Simulation summary

Task: estimate the r²SCAN+U result for KMo5O13 (space group P21, #4).
Answer: incompressibility 118 GPa

Q: What does r²SCAN give for Sr3LaNb3O12 (space group R3)?
A: The incompressibility is 128 GPa.

Task: estimate the r²SCAN result for Hf2PdSi2 (space group C2/m, #12).
Answer: incompressibility 171 GPa

Task: estimate the r²SCAN+rVV10 result for Bi12CaPt4 (space group Im-3, #204).
Answer: incompressibility 76 GPa

Q: What does PBEsol give for Al2As5Bi2In5 (space group R3m, #160)?
A: The incompressibility is 51 GPa.

Task: estimate the r²SCAN result for potassium metastannate (space group Pnma, #62).
Answer: incompressibility 52 GPa

Q: What does r²SCAN give for Ga2MnO2Ru3Zr6 (space group Imm2, #44)?
A: The incompressibility is 172 GPa.

Q: What does r²SCAN+rVV10 give for Ag2H12N4O4S (space group P-421c, #114)?
A: The incompressibility is 32 GPa.

Q: What does r²SCAN give for Ba2VO4 (space group I4/mmm)?
A: The incompressibility is 102 GPa.

Q: What does r²SCAN give for Al4AuIrSr2 (space group Amm2, #38)?
A: The incompressibility is 60 GPa.

Task: estimate the r²SCAN result for Li7Sn3 (space group P21/m, #11).
Answer: incompressibility 32 GPa

Task: estimate the PET-OMat-S (machine-learned potential) result for Pd4Ta3V (space group I4mm, #107).
Answer: incompressibility 189 GPa

Task: estimate the r²SCAN result for ruthenium monosilicide (space group Pnma, #62).
Answer: incompressibility 238 GPa

Task: estimate the r²SCAN result for KAu(SO4)2 (space group C2/c).
Answer: incompressibility 25 GPa

Task: estimate the PET-OMat-S (machine-learned potential) result for Ir2La5Zn5 (space group C2/m, #12).
Answer: incompressibility 54 GPa

Task: estimate the PET-OMat-S (machine-learned potential) result for AgCdInS3 (space group Cm, #8).
Answer: incompressibility 51 GPa